Calculated properties

W2Sr3O9 (C2/c, No. 15), O interstitial, growth conditions most conducive to defect formation
functional: r2SCAN with HSE06 band edges
energy of defect formation with the Fermi level at the gap centre: 2.46 eV

Zn3Ni2Y4 (Cmmm, No. 65), (170) slab, treated as non-magnetic
functional: r²SCAN
surface energy per unit area: 1.2 J/m^2

V2PbSr2O8 (R3m, No. 160)
functional: r2SCAN shifted to the HSE06 gap + SOC
n(E ⊥ c) at 589 nm: 2.17
c-axis refractive index at 589 nm: 2.20

orthorhombic InI(010)/trigonal La2O2S(0001) interface
functional: r2SCAN+rVV10 with HSE06 band edges
ΔE_v (InI relative to La2O2S): 1.36 eV
ΔE_c (InI relative to La2O2S): -1.30 eV